When ZrO2 in C2/m is calculated with DFT (r2SCAN), the cell volume (Z = 6) is 268.2 Å³. When GaAlBN₃ in Imm2 is calculated with PET-MAD-S 1.6 (machine-learned potential), the cell volume is 108.8 Å³ and the number of atoms in the cell is 12. We ran hybrid DFT (HSE06) on Ti4InC2Se in P-6m2 and found that its cell volume (8 atoms) is 112.0 Å³. When FeBPO₄(OH)₂ in P3₂21 is calculated with r²SCAN+U, the cell volume (Z = 6) is 622.4 Å³. When Cu₅SnSi in P4/mmm is calculated with DFT (PBEsol), the cell volume (7 atoms) is 96.04 Å³. When CrSi₂ (chromium disilicide) in Fddd is calculated with WC, the cell volume is 280.7 Å³ and the number of atoms in the cell is 24. We ran r²SCAN0 on BaZrO3 in I4/mcm and found that its cell volume (20 atoms) is 293.1 Å³ and its volume per atom is 14.65 Å³. We ran r²SCAN+rVV10 on Cs2SnClBr5 in I4mm and found that its cell volume is 615.3 Å³ and its number of atoms in the cell is 18.